DFT results

At the HSE06 level, a Nb dopant on an Al site in non-crystalline O₀.₆₂₅Al₀.₂₅Hf₀.₁₂₅ (remark: this method failed its lab check; a learned potential made the glass) shows a SD of the (+2/+1) level above E_V over sites of 0.20 eV, a SD of the (+1/0) level above E_V over sites of 0.18 eV and a SD of the (0/-1) level above E_V over sites of 0.23 eV.
At the HSE06 level, a N dopant on an O site in non-crystalline O₀.₆₆₆₇Te₀.₃₃₃₃ (remark: this method failed its lab check; a learned potential made the glass) shows a SD of the (+1/0) level above E_V over sites of 0.11 eV, a SD of the (0/-1) level above E_V over sites of 0.21 eV and a SD of the (+1/-1) level above E_V over sites of 0.14 eV.
According to HSE06, a Sn dopant on an In site in non-crystalline O₀.₅₇₁₄In₀.₁₄₂₉Ga₀.₁₄₂₉Zn₀.₁₄₂₉ (remark: this method failed its lab check; a learned potential made the glass; often metastable) has a SD of the (+1/-1) level above E_V over sites of 0.20 eV.
According to HSE06, C on Si's site in amorphous HfSiO4 (remark: this method failed its lab check; a learned potential made the glass) has a SD of the (0/-2) level above E_V over sites of 0.34 eV.
According to HSE06, a Sn dopant on an Al site in non-crystalline O₀.₆₃₆₄Zr₀.₁₈₁₈Al₀.₁₈₁₈ (remark: this method failed its lab check; a learned potential made the glass) has a SD of the (+1/0) level above E_V over sites of 0.70 eV, a SD of the (0/-1) level above E_V over sites of 0.29 eV and a SD of the (+1/-1) level above E_V over sites of 0.49 eV.